1. Al5MoNbTi (space group P4/mmm, tetragonal): PET-OMat-S (machine-learned potential) lowest optical phonon frequency at Γ (imaginary shown as negative) 114.1 1/cm
2. In4S3 (space group Pnnm, orthorhombic): r²SCAN+rVV10 In 5s electron count per atom (filled states) 1.2, centre of gravity of the occupied In 5s states with respect to the top of the valence band -4.61 eV, In 5p electron count per atom (filled states) 1.5, S 3p electron count per atom (filled states) 4.6, centre of gravity of the occupied S 3p states with respect to the top of the valence band -3.14 eV
3. C54-titanium disilicide, -2.4% uniaxial strain along [100]: r²SCAN density of electronic states g(E) within roughly 0.2 eV on either side of the Fermi level 0.348 states/eV per atom, ΔE vs. the undeformed cell 8.482 meV/atom, tension-positive uniaxial stress -8.436 GPa
4. Mo2Ca3Si3O12 (space group Ia-3d, cubic): r²SCAN+U electron effective mass m* 1.00 mₑ
5. Bi4Ca10O3 (space group I4/mmm, tetragonal): r²SCAN+rVV10 Drude plasma frequency 2.12 eV, r.m.s. Fermi speed 3.25 ×10⁵ m/s, ρ0λ product 38.1 ×10⁻¹⁶ Ω m², lowest plasma frequency ωp 0.69 eV, Drude plasma energy (maximum over directions) 2.55 eV, ρ0λ along the best axis 26.6 ×10⁻¹⁶ Ω m²
6. FeBi2YO6 (space group R3, rhombohedral): r²SCAN+U energy above the convex hull 87 meV/atom, crystal density 7.68 g cm⁻³, formation enthalpy with spin-orbit coupling -1.945 eV/atom
7. InHfS (space group P4/nmm, tetragonal): WC density of electronic states g(E) within roughly 0.2 eV on either side of the Fermi level 0.385 states/eV per atom
8. ZnRu2Si2 (space group P4/mbm, tetragonal): r²SCAN V/N 13.5 Å³/atom